Computed values

## Pd₃Ge in I4/mcm, No. 140
the RPA on formation and cohesion (on PBEsol's orbitals) results
formation energy E_f at the RPA level: -0.46 eV per atom
cohesive energy E_coh from ACFDT-RPA: 4.02 eV per atom

## VNaN₂ in Pna2₁, No. 33
the RPA on formation and cohesion (on r²SCAN's orbitals) results
formation energy E_f at the RPA level: -0.65 eV per atom